MACE-MPA-0+D3(BJ) (machine-learned potential) gives PbMnBr2I2 (C2/m) a unit-cell volume (Z = 2) of 413.2 Å³ and a volume per atom of 34.43 Å³.

r²SCAN0 predicts that Ba₃Mg₈CdP₈O₃₂ (No. 147) has a unit-cell volume (Z = 1) of 727.5 Å³.

r2SCAN predicts that Zn₄CdSSe₄ (No. 119) has a unit-cell volume of 463.5 Å³ and a number of formula units Z of 2.

MACE-MPA-0 (machine-learned potential) predicts that Co₂RhHf₃ (No. 65) has a unit-cell volume of 195.3 Å³, a number of atoms in the cell of 12 and a volume per atom of 16.27 Å³.

BEEF-vdW gives Sn₂CuTi₆ (No. 189) a unit-cell volume of 161.8 Å³ and a number of atoms in the cell of 9.

BLYP gives Fe₂As (No. 129) a unit-cell volume of 87.06 Å³ and a number of atoms in the cell of 6.

r2SCAN gives AcMg3Zn2 (P6/mmm) a unit-cell volume of 426.2 Å³, a number of atoms in the cell of 18 and a volume per atom of 23.68 Å³.

PBEsol gives Pt₃Pd₃GeSi₂ (No. 174) a unit-cell volume (9 atoms) of 130.1 Å³ and a volume per atom of 14.45 Å³.

PET-OMat-S (machine-learned potential) gives Ni₃Co₂Fe (No. 12) a unit-cell volume (12 atoms) of 131.5 Å³.

SCAN predicts that IrHf (No. 123) has a unit-cell volume of 33.33 Å³ and a number of atoms in the cell of 2.

r2SCAN gives HfCuY₂O₆ (No. 11) a unit-cell volume (Z = 4) of 482.0 Å³.

PET-OMat-S (machine-learned potential) predicts that Au₂AgN (No. 123) has a unit-cell volume of 81.31 Å³ and a number of atoms in the cell of 4.

r2SCAN predicts that CaN₂ (No. 15) has a unit-cell volume (Z = 4) of 155.2 Å³.

PBEsol predicts that SnAlAg₂Ba (No. 44) has a unit-cell volume of 244.2 Å³ and a number of formula units Z of 2.

PET-OMAD-S+D3(BJ) (machine-learned potential) predicts that C₄H₁₀N₂S₄ (No. 14) has a unit-cell volume (40 atoms) of 451.1 Å³.

r2SCAN gives CaLiPO₄ (No. 173) a unit-cell volume (42 atoms) of 485.5 Å³.